## Co1 Fe1 Sc1 Ti1 [F-43m]
r²SCAN results
cell volume V (16 atoms): 224.8 Å³

## Cu1 Pd7 [Fm-3m]
LDA results
cell volume V: 440.5 Å³
number of formula units Z: 4

## Zr2MoPt [Fm-3m]
HSE06 results
cell volume V (16 atoms): 290.0 Å³
volume per atom: 18.12 Å³

## Al2 As4 B1 Ga1 [P-42m]
PET-MAD-S 1.6 (machine-learned potential) results
cell volume V (8 atoms): 162.6 Å³

## Ca1 O6 Ru2 Sr1 [P4/mmm]
PBE results
cell volume V: 123.0 Å³
number of formula units Z: 1
volume per atom: 12.30 Å³

## Mg1 N2 V1 [P63/mmc]
OFR2 results
cell volume V (8 atoms): 72.30 Å³
volume per atom: 9.037 Å³

## Sc2 Se1 [I4/mmm]
r²SCAN results
cell volume V: 232.7 Å³
number of atoms in the cell: 12

## PdSe (palladium(II) selenide) [P42/mbc]
r2SCAN+rVV10 results
cell volume V: 950.9 Å³
number of atoms in the cell: 48
volume per atom: 19.81 Å³

## BaSrNb4O12 (SBN50) [P2/m]
MACE-MPA-0 (machine-learned potential) results
cell volume V: 256.1 Å³
number of atoms in the cell: 18

## Cu1 Pt1 [P4mm]
PBEsol results
cell volume V (Z = 3): 79.32 Å³
volume per atom: 13.22 Å³

## CdSnN2 (cadmium tin nitride) [I-42d]
CAM-B3LYP results
cell volume V: 247.3 Å³
number of atoms in the cell: 16

## Ni5 Te8 [C2/m]
PBE results
cell volume V: 568.5 Å³
number of atoms in the cell: 26